First-principles data

| Crystal | Symmetry | Case | Functional | Remark | Surface energy [J/m²] |
|---|---|---|---|---|---|
| Rb3Tl3Bi2 | Cmcm | (010) surface | r²SCAN | - | 0.14 |
| Al2SiO5 | Pnnm | (110) surface | r²SCAN | - | 0.82 |
| post-perovskite MgGeO3 | Cmcm | (110) surface, 5.4 Å film | HISS+SOC | doubtful: it includes the strain energy of another functional's geometry | 1.27 |
| triclinic Re2Pr3O9 | P-1, No. 2 | (10-2) facet | r²SCAN | - | 1.01 |
| alpha-TeO2 | P41212 | (101) surface, 8.1 Å film | r²SCAN | - | 0.39 |
| CaZrO3 | R3c | (11-20) surface, 11.3 Å film | HSE | doubtful: it includes the strain energy of another functional's geometry | 1.27 |
| rhombohedral Ni3CoP8 | R-3, No. 148 | (01-12) facet, spin-unpolarized | r²SCAN | - | 1.48 |
| triclinic Cr3Y2S12 | P-1, No. 2 | (001) facet | r²SCAN | - | 0.22 |